First-principles data

According to HISS, trigonal Ti5NbC6 (No. 164) has a unit cell volume of 120.8 Å³ and a number of atoms in the cell of 12.
According to HSE12s, tetragonal RhZr8 (No. 139) has a cell volume (18 atoms) of 389.9 Å³ and a volume per atom of 21.66 Å³.
According to r2SCAN-L, hexagonal Rh (No. 194) has a unit-cell volume of 56.25 Å³ and a number of atoms in the cell of 4.
According to DFT-r2SCAN, orthorhombic perovskite TaNaO3 (No. 62) has a unit cell volume (Z = 4) of 234.0 Å³ and a volume per atom of 11.70 Å³.